Simulation summary

* ThCuKS3 (Cmcm): GGA-PBEsol total magnetic moment 0.00 μB per formula unit
* Bi2CeAg3 (P-3m1): PBEsol+SOC (remark: another spin order may be lower) total magnetic moment 0.91 μB per formula unit
* NaCrSi2O6 (C2/c): HSEsol total magnetic moment 3.0 μB per formula unit
* CoRh2Mo (I4/mmm): r2SCAN+rVV10 (remark: another spin order may be lower) total magnetic moment 1.95 μB per formula unit
* L10 FePt (P4/mmm): BLYP total magnetic moment 3.21 μB per formula unit
* MnPt6Cr (P4/mmm): revTPSS (remark: other calculations of this phase find no net moment) total magnetic moment 6.89 μB per formula unit
* Y2CoNi3Ge4 (P-4m2): optPBE-vdW (remark: other calculations of this phase find no net moment) total magnetic moment 0.91 μB per formula unit
* bismuth vanadate (BiVO4) (R3): GGA-PBE total magnetic moment 0.00 μB per formula unit
* ZnCu2GeTeS3 (P1): r²SCAN total magnetic moment 0.00 μB per formula unit
* beta-HfB2O5: HSE total magnetic moment 0.00 μB per formula unit
* Ca4NiO5 (Pmn21): r2SCAN+U total magnetic moment 0.00 μB per formula unit
* CoSc4As (P4/nbm): r²SCAN total magnetic moment 0.00 μB per formula unit
* TlLaS2 (R-3m): r2SCAN+rVV10 total magnetic moment 0.00 μB per formula unit
* Ni3Pt3CoFe (P-4m2): r²SCAN (remark: another spin order may be lower) total magnetic moment 8.66 μB per formula unit
* MoLu3Sm3Te2 (Pnma): r²SCAN (remark: 4f moments left out; the magnetic order is undecided) total magnetic moment 0.34 μB per formula unit
* calcium metaplumbate (CaPbO3) (Pnma): r²SCAN total magnetic moment 0.00 μB per formula unit
* lead bismuth oxybromide (PbBiO2Br) (Cmcm): HSE06+D3 total magnetic moment 0.00 μB per formula unit
* Ta2GdK2RbO8 (P-3m1): r²SCAN total magnetic moment 7.0 μB per formula unit
* CrGe2F6 (P-1): HSE (remark: another spin order may be lower) total magnetic moment 4.00 μB per formula unit
* Ba2SrRuO6 (I4/m): optB86b-vdW (remark: not the ground state) total magnetic moment 1.98 μB per formula unit
* Zn2CdTe3 (Cc): HSEsol total magnetic moment 0.00 μB per formula unit
* Ir2Ru6Pr3CsSi6As2 (P-4m2): r²SCAN (remark: 4f moments left out) total magnetic moment 0.00 μB per formula unit
* VWS2Se2 (P-6m2): GGA-PBE total magnetic moment 0.86 μB per formula unit
* Cu4AgNi3 (Pmm2): optPBE-vdW total magnetic moment 0.36 μB per formula unit
* Ca3MnGe4As2 (P-3m1): r²SCAN total magnetic moment 0.00 μB per formula unit
* ZnCuEu2 (R3m): optPBE-vdW (remark: another spin order may be lower) total magnetic moment 14.70 μB per formula unit
* Co16Cr6Si7 (I4/mmm): GGA-PBE total magnetic moment 0.12 μB per formula unit
* CrNi5 (F-43m): r²SCAN (remark: not the ground state) total magnetic moment 6.97 μB per formula unit
* RbCuS2 (Cmcm): r²SCAN total magnetic moment 0.00 μB per formula unit
* TaScMn2O6 (R3): r2SCAN+U total magnetic moment 0.00 μB per formula unit
* AcSi2 (P6/mmm): r2SCAN+rVV10 total magnetic moment 0.00 μB per formula unit
* CoCu2Ba2O2Se2 (I4/mmm): PBEsol+SOC (remark: another spin order may be lower) total magnetic moment 2.26 μB per formula unit